Simulation summary

According to r²SCAN, Na2SrGeS4 in R3c has an energy separation between the two highest valence bands of 0.00 eV.
At the HSE06 level, O_{i} in wurtzite beryllia shows a donor level (0/+1) above Ev of 1.09 eV, a donor level (0/+1) below Ec of 8.49 eV, a transition level (-2/0) above Ev of 5.69 eV and a transition level (-2/0) below Ec of 3.88 eV.
At the r²SCAN level, GdNiGe2 in Cmcm (remark: metallic, and in good metals electrons carry most of the heat) shows a PBEsol Wiedemann-Franz electronic thermal conductivity κel at 300 K of 26 W/m-K, a ratio of bulk modulus to shear modulus of 2.19, a longitudinal speed of sound of 4.55 km s⁻¹, a shear-wave speed cs of 2.42 km s⁻¹, a mean sound velocity vm of 2.71 km s⁻¹, a Debye characteristic temperature of 309 K and an amorphous limit of the lattice thermal conductivity of 0.77 W/m-K.
At the r2SCAN+rVV10 with HSE06 band edges level, F-43m ScNiSb(110) on Pnma LaGaO3(001) shows a valence band offset Ev(ScNiSb) − Ev(LaGaO3) of 3.88 eV and a conduction band offset Ec(ScNiSb) − Ec(LaGaO3) of -1.27 eV.